Simulation summary

r2SCAN+rVV10 gives N2H8MoO4 in C2/m an EFG tensor eigenvalue Vzz for Mo of 2.58 ×10²¹ V/m², a quadrupole asymmetry parameter for molybdenum of 0.83, a Mo quadrupolar coupling constant CQ (absolute value) of 1.37 MHz and a frequency of the uppermost Mo NQR line of 0.373 MHz.
r²SCAN gives MgAl3SiO9B in Pnma an EFG tensor eigenvalue Vzz for B of 2.50 ×10²¹ V/m², a quadrupole asymmetry parameter for boron of 0.18, a B quadrupolar coupling constant CQ (absolute value) of 2.45 MHz and a frequency of the uppermost B NQR line of 1.23 MHz.
r²SCAN gives PdRu2Ti3 in P4/mmm an EFG tensor eigenvalue Vzz for Ru of 1.37 ×10²¹ V/m², a quadrupole asymmetry parameter for ruthenium of 0.00, a Ru quadrupolar coupling constant CQ (absolute value) of 15.3 MHz, a frequency of the uppermost Ru NQR line of 4.58 MHz, an EFG tensor eigenvalue Vzz for Pd of -1.93 ×10²¹ V/m² and a quadrupole asymmetry parameter for palladium of 0.00.
r²SCAN predicts that NbNaSe2 in P63/mmc has an EFG tensor eigenvalue Vzz for Na of -0.74 ×10²¹ V/m², a quadrupole asymmetry parameter for sodium of 0.00, a Na quadrupolar coupling constant CQ (absolute value) of 1.86 MHz, a frequency of the uppermost Na NQR line of 0.928 MHz, an EFG tensor eigenvalue Vzz for Nb of -3.99 ×10²¹ V/m² and a quadrupole asymmetry parameter for niobium of 0.00.
r²SCAN predicts that Al3YC3 in P63/mmc has an EFG tensor eigenvalue Vzz for Y of -2.40 ×10²¹ V/m² and a quadrupole asymmetry parameter for yttrium of 0.00.
r²SCAN gives BeFeSi in Fdd2 an EFG tensor eigenvalue Vzz for Fe of -3.74 ×10²¹ V/m², a quadrupole asymmetry parameter for iron of 0.50, an EFG tensor eigenvalue Vzz for Be of -0.30 ×10²¹ V/m², a quadrupole asymmetry parameter for beryllium of 0.35, a Be quadrupolar coupling constant CQ (absolute value) of 0.389 MHz and a frequency of the uppermost Be NQR line of 0.198 MHz.
r²SCAN gives ordered PtGa0.5Al1.5 in Pmc21 an EFG tensor eigenvalue Vzz for Ga of -3.42 ×10²¹ V/m², a quadrupole asymmetry parameter for gallium of 0.55, a Ga quadrupolar coupling constant CQ (absolute value) of 14.1 MHz and a frequency of the uppermost Ga NQR line of 7.43 MHz.
r²SCAN predicts that ZnRuZrSc in P4mm has an EFG tensor eigenvalue Vzz for Zn of 1.51 ×10²¹ V/m², a quadrupole asymmetry parameter for zinc of 0.00, a Zn quadrupolar coupling constant CQ (absolute value) of 4.45 MHz and a frequency of the uppermost Zn NQR line of 1.33 MHz.
r²SCAN predicts that KTlTeO3 in P-3 has an EFG tensor eigenvalue Vzz for Tl of 1.09 ×10²¹ V/m², a quadrupole asymmetry parameter for thallium of 0.00, an EFG tensor eigenvalue Vzz for Te of -38.0 ×10²¹ V/m², a quadrupole asymmetry parameter for tellurium of 0.00, an EFG tensor eigenvalue Vzz for O of 10.2 ×10²¹ V/m² and a quadrupole asymmetry parameter for oxygen of 0.13.
r²SCAN predicts that SnNi2As in Pmmn has an EFG tensor eigenvalue Vzz for Ni of -2.78 ×10²¹ V/m², a quadrupole asymmetry parameter for nickel of 0.09, a Ni quadrupolar coupling constant CQ (absolute value) of 10.9 MHz, a frequency of the uppermost Ni NQR line of 5.44 MHz, an EFG tensor eigenvalue Vzz for Sn of 8.04 ×10²¹ V/m² and a quadrupole asymmetry parameter for tin of 0.32.
r²SCAN predicts that Y3Cu2Ge3 in Cmcm has an EFG tensor eigenvalue Vzz for Cu of 1.00 ×10²¹ V/m², a quadrupole asymmetry parameter for copper of 0.48, a Cu quadrupolar coupling constant CQ (absolute value) of 5.30 MHz and a frequency of the uppermost Cu NQR line of 2.75 MHz.
r²SCAN gives Rh2Fe in P-3m1 an EFG tensor eigenvalue Vzz for Fe of -2.52 ×10²¹ V/m², a quadrupole asymmetry parameter for iron of 0.00, an EFG tensor eigenvalue Vzz for Rh of -3.08 ×10²¹ V/m² and a quadrupole asymmetry parameter for rhodium of 0.00.
r²SCAN predicts that Zr3BSe2 in Fddd has an EFG tensor eigenvalue Vzz for B of 0.06 ×10²¹ V/m², a quadrupole asymmetry parameter for boron of 0.95, a B quadrupolar coupling constant CQ (absolute value) of 0.058 MHz and a frequency of the uppermost B NQR line of 0.033 MHz.
r²SCAN gives Y5ZrIn6 in C2/m an EFG tensor eigenvalue Vzz for Zr of 1.36 ×10²¹ V/m², a quadrupole asymmetry parameter for zirconium of 0.47, a Zr quadrupolar coupling constant CQ (absolute value) of 5.80 MHz and a frequency of the uppermost Zr NQR line of 1.67 MHz.
r²SCAN gives ScPt9Sn2 in P4/mmm an EFG tensor eigenvalue Vzz for Sc of 0.07 ×10²¹ V/m², a quadrupole asymmetry parameter for scandium of 0.00, a Sc quadrupolar coupling constant CQ (absolute value) of 0.396 MHz, a frequency of the uppermost Sc NQR line of 0.085 MHz, an EFG tensor eigenvalue Vzz for Sn of 1.16 ×10²¹ V/m² and a quadrupole asymmetry parameter for tin of 0.00.
r²SCAN predicts that AuInGa2 in R3m has an EFG tensor eigenvalue Vzz for In of -2.49 ×10²¹ V/m², a quadrupole asymmetry parameter for indium of 0.00, an In quadrupolar coupling constant CQ (absolute value) of 46.4 MHz and a frequency of the uppermost In NQR line of 7.74 MHz.
r²SCAN predicts that La5O10Se2Cl3 in C2/m has an EFG tensor eigenvalue Vzz for Se of -36.5 ×10²¹ V/m² and a quadrupole asymmetry parameter for selenium of 0.10.
r2SCAN+U gives BaW3O9 in Pmma an EFG tensor eigenvalue Vzz for Ba of 12.9 ×10²¹ V/m², a quadrupole asymmetry parameter for barium of 0.01, a Ba quadrupolar coupling constant CQ (absolute value) of 73.6 MHz and a frequency of the uppermost Ba NQR line of 36.8 MHz.
r²SCAN predicts that Mo2RhPt6 in C2/m has an EFG tensor eigenvalue Vzz for Mo of -1.78 ×10²¹ V/m², a quadrupole asymmetry parameter for molybdenum of 0.55, a Mo quadrupolar coupling constant CQ (absolute value) of 0.944 MHz, a frequency of the uppermost Mo NQR line of 0.269 MHz, an EFG tensor eigenvalue Vzz for Rh of -5.47 ×10²¹ V/m² and a quadrupole asymmetry parameter for rhodium of 0.37.
r²SCAN predicts that CuNbGeSi in P4/nmm has an EFG tensor eigenvalue Vzz for Nb of -1.89 ×10²¹ V/m², a quadrupole asymmetry parameter for niobium of 0.00, a Nb quadrupolar coupling constant CQ (absolute value) of 14.6 MHz, a frequency of the uppermost Nb NQR line of 2.44 MHz, an EFG tensor eigenvalue Vzz for Cu of 1.45 ×10²¹ V/m² and a quadrupole asymmetry parameter for copper of 0.00.
r²SCAN gives Sn2InPt2 in P63/mmc an EFG tensor eigenvalue Vzz for In of 9.35 ×10²¹ V/m², a quadrupole asymmetry parameter for indium of 0.00, an In quadrupolar coupling constant CQ (absolute value) of 174 MHz, a frequency of the uppermost In NQR line of 29.1 MHz, an EFG tensor eigenvalue Vzz for Sn of 0.99 ×10²¹ V/m² and a quadrupole asymmetry parameter for tin of 0.00.
r²SCAN predicts that ordered Rb1.5K0.5TlF3 in C2/m has an EFG tensor eigenvalue Vzz for K of 0.34 ×10²¹ V/m², a quadrupole asymmetry parameter for potassium of 0.36, a K quadrupolar coupling constant CQ (absolute value) of 0.489 MHz, a frequency of the uppermost K NQR line of 0.250 MHz, an EFG tensor eigenvalue Vzz for Tl of 2.20 ×10²¹ V/m² and a quadrupole asymmetry parameter for thallium of 0.01.
r²SCAN gives Pt6Sr2SiP in R-3m an EFG tensor eigenvalue Vzz for Sr of -3.13 ×10²¹ V/m², a quadrupole asymmetry parameter for strontium of 0.00, a Sr quadrupolar coupling constant CQ (absolute value) of 23.1 MHz, a frequency of the uppermost Sr NQR line of 3.85 MHz, an EFG tensor eigenvalue Vzz for Si of -4.55 ×10²¹ V/m² and a quadrupole asymmetry parameter for silicon of 0.00.
r²SCAN predicts that ZnCuRhSc in I-4m2 has an EFG tensor eigenvalue Vzz for Sc of -0.61 ×10²¹ V/m², a quadrupole asymmetry parameter for scandium of 0.00, a Sc quadrupolar coupling constant CQ (absolute value) of 3.22 MHz, a frequency of the uppermost Sc NQR line of 0.691 MHz, an EFG tensor eigenvalue Vzz for Rh of 1.40 ×10²¹ V/m² and a quadrupole asymmetry parameter for rhodium of 0.00.
r²SCAN gives Na2Ca3Al2F14 in I213 an EFG tensor eigenvalue Vzz for Na of -1.34 ×10²¹ V/m², a quadrupole asymmetry parameter for sodium of 0.00, a Na quadrupolar coupling constant CQ (absolute value) of 3.37 MHz, a frequency of the uppermost Na NQR line of 1.68 MHz, an EFG tensor eigenvalue Vzz for Ca of 1.81 ×10²¹ V/m² and a quadrupole asymmetry parameter for calcium of 0.82.
r²SCAN gives Al3Cu2CoHf3 in P-62m an EFG tensor eigenvalue Vzz for Al of -0.97 ×10²¹ V/m², a quadrupole asymmetry parameter for aluminum of 0.06, an Al quadrupolar coupling constant CQ (absolute value) of 3.43 MHz and a frequency of the uppermost Al NQR line of 1.03 MHz.
r2SCAN+rVV10 predicts that AcLiFr2Br6 in Fm-3m has an EFG tensor eigenvalue Vzz for Fr of 0.00 ×10²¹ V/m², an EFG tensor eigenvalue Vzz for Li of 0.00 ×10²¹ V/m², an EFG tensor eigenvalue Vzz for Ac of 0.00 ×10²¹ V/m², an EFG tensor eigenvalue Vzz for Br of 5.21 ×10²¹ V/m², a quadrupole asymmetry parameter for bromine of 0.00 and a Br quadrupolar coupling constant CQ (absolute value) of 38.9 MHz.
r²SCAN gives Be4RbP3 in P4/mmm an EFG tensor eigenvalue Vzz for Rb of -4.25 ×10²¹ V/m², a quadrupole asymmetry parameter for rubidium of 0.00, a Rb quadrupolar coupling constant CQ (absolute value) of 13.7 MHz, a frequency of the uppermost Rb NQR line of 6.87 MHz, an EFG tensor eigenvalue Vzz for Be of -0.46 ×10²¹ V/m² and a quadrupole asymmetry parameter for beryllium of 0.55.
r²SCAN predicts that BiTi3Te in P21/m has an EFG tensor eigenvalue Vzz for Bi of -7.30 ×10²¹ V/m², a quadrupole asymmetry parameter for bismuth of 0.52, a Bi quadrupolar coupling constant CQ (absolute value) of 74.5 MHz, a frequency of the uppermost Bi NQR line of 12.1 MHz, an EFG tensor eigenvalue Vzz for Te of 4.64 ×10²¹ V/m² and a quadrupole asymmetry parameter for tellurium of 0.28.
r²SCAN gives La2HfPt4Ge3 in P-4m2 an EFG tensor eigenvalue Vzz for La of 6.74 ×10²¹ V/m², a quadrupole asymmetry parameter for lanthanum of 0.22, a La quadrupolar coupling constant CQ (absolute value) of 33.6 MHz, a frequency of the uppermost La NQR line of 7.16 MHz and a quadrupole asymmetry parameter for hafnium of 0.00.
r2SCAN+U predicts that PtCuAgO4 in Imma has an EFG tensor eigenvalue Vzz for Ag of 5.68 ×10²¹ V/m², a quadrupole asymmetry parameter for silver of 0.22, an EFG tensor eigenvalue Vzz for Cu of -11.9 ×10²¹ V/m², a quadrupole asymmetry parameter for copper of 0.25, a Cu quadrupolar coupling constant CQ (absolute value) of 63.2 MHz and a frequency of the uppermost Cu NQR line of 31.9 MHz.
r2SCAN+rVV10 predicts that ordered Ba0.75Ca0.25S in Cmmm has an EFG tensor eigenvalue Vzz for Ca of 0.47 ×10²¹ V/m², a quadrupole asymmetry parameter for calcium of 0.08, a Ca quadrupolar coupling constant CQ (absolute value) of 0.459 MHz and a frequency of the uppermost Ca NQR line of 0.098 MHz.